Computed values

1. Na₄Ce₃YS₈ (space group R3̄m, no. 166): r2SCAN meta-GGA unit cell volume (hexagonal axes) 1169 Å³, number of formula units Z 3
2. Co₂NiCu₃As₃ (space group P2₁/m, no. 11): r²SCAN+rVV10 unit cell volume 455.4 Å³, number of formula units Z 4
3. Cu15Mg8MnO32 (space group C2/m): r²SCAN+U conventional cell volume 1248 Å³, number of atoms in the cell 112
4. Cd₂ZnSeTe₂ (space group Imm2, no. 44): r2SCAN meta-GGA volume of the unit cell 368.9 Å³, number of formula units Z 2
5. CoCu₃ (space group P6̄m2, no. 187): MACE-MPA-0 (machine-learned potential) conventional cell volume 46.82 Å³, number of atoms in the cell 4
6. Sr₂HfTiO₆ (space group P4/mmm, no. 123): MACE-MPA-0 (machine-learned potential) unit cell volume 132.8 Å³, number of formula units Z 1
7. InAlSe3 (space group R-3): r2SCAN meta-GGA unit cell volume (hexagonal axes, 30 atoms) 692.4 Å³
8. LaIn3 (space group Pm-3m): r²SCAN+rVV10 unit cell volume (Z = 1) 106.3 Å³, volume per atom 26.58 Å³